Compound, Symmetry, System, Theory, Net magnetic moment [μB/atom]
Hf2Si, -, "(10-10) film, about 12 Å thick, with Ti for the outermost Hf", HSE06, 0.2
intermetallic VCrFe₆, Pm-3, -, r2SCAN, 1.4
intermetallic Co₄Ni₅, I4/mmm, -, LDA, 1.1
intermetallic CaMg₈, I4/mmm, -, r2SCAN, 0.0
strontium copper oxide Sr₃Cu₂O₄, C2/m, -, r2SCAN, 0.0
theta-Al₁₃Fe₄, C2/m, -, HSEsol, 0.1
scandium manganese cobalt carbide ScMnCo₂C, P4/mmm, -, r2SCAN, 0.0
lanthanum cobalt antimonide La₁₂Co₅Sb, Immm, -, r2SCAN, 0.0
V2GaC, P63/mmc, -, r2SCAN, 0.0
potassium oxalate, P2₁/c, -, r²SCAN+rVV10, 0.0
sodium scandium plutonium bromide NaScPuBr₆, P-31c, -, r²SCAN+rVV10, 0.7
Hg₃SeTe₂, Imm2, -, r2SCAN, 0.0
rubidium uranium iridium oxide RbUIrO₆, Imma, -, r2SCAN, 0.0
strontium tin oxide Sr₉Sn₃O₂, P4/mmm, -, r²SCAN+rVV10, 0.0
Ag₂AsCd₂GaSe₆, Cm, -, r2SCAN, 0.0
AsGaSSeZr₂, P-4m2, -, r2SCAN, 0.0